DFT results

With r²SCAN+rVV10, we obtain for monoclinic Cd3Tl2Sb3 [C2/m] a unit cell volume (Z = 4) of 933.4 Å³ and a volume per atom of 29.17 Å³.

With HSE06 hybrid DFT, we obtain for Ba2VO4 [I4/mmm] a unit cell volume (Z = 2) of 210.6 Å³ and a volume per atom of 15.05 Å³.

With SevenNet-l3i5 (machine-learned potential), we obtain for hexagonal Pt2Te [P6_3/mmc] a unit cell volume of 120.9 Å³ and a number of formula units Z of 2.

Calculations on tetragonal MgZnTe2 [P-4m2] with r²SCAN+rVV10 yield a unit cell volume of 122.8 Å³ and a number of formula units Z of 1.

With MACE-MPA-0 (machine-learned potential), we obtain for monoclinic YInN2 [C2/m] a volume of the unit cell of 335.4 Å³ and a number of atoms in the cell of 24.

Calculations on BaSb [C2/m] with DFT (PBEsol) yield a unit cell volume of 305.1 Å³, a number of atoms in the cell of 8 and a volume per atom of 38.13 Å³.

With HSE06 hybrid DFT, we obtain for monoclinic NaYO2 [C2/c] a volume of the unit cell (Z = 8) of 434.9 Å³ and a volume per atom of 13.59 Å³.

With r²SCAN+rVV10, we obtain for monoclinic TlRuCl6 [C2/c] a unit cell volume of 823.0 Å³ and a number of formula units Z of 4.

Calculations on lorándite TlAsS2 with r2SCAN meta-GGA yield a volume of the unit cell (32 atoms) of 869.1 Å³ and a volume per atom of 27.16 Å³.

Calculations on triclinic Al4GaN3As2 [P1] with PET-MAD-S 1.6 (machine-learned potential) yield a unit cell volume (Z = 1) of 145.1 Å³.

With r2SCAN meta-GGA, we obtain for tetragonal ReGaSi [P4/nmm] a conventional cell volume of 81.60 Å³ and a number of formula units Z of 2.

Calculations on hexagonal BaTl2 [P6_3/mmc] with DFT (PBE) yield a cell volume of 215.4 Å³ and a number of formula units Z of 2.

Calculations on CrB-type YSi [Cmcm] with r2SCAN meta-GGA yield a unit cell volume (Z = 4) of 173.8 Å³ and a volume per atom of 21.73 Å³.

With DFT (PBEsol), we obtain for tetragonal NaLi2CrO4 [I-42m] a unit-cell volume of 177.6 Å³ and a number of atoms in the cell of 16.

Calculations on orthorhombic C10H10BiN11 [Cmc2_1] with r²SCAN+rVV10 yield a unit cell volume (128 atoms) of 1425 Å³ and a volume per atom of 11.13 Å³.

With r2SCAN meta-GGA, we obtain for monoclinic KHF2 [C2] a cell volume V (Z = 10) of 534.8 Å³.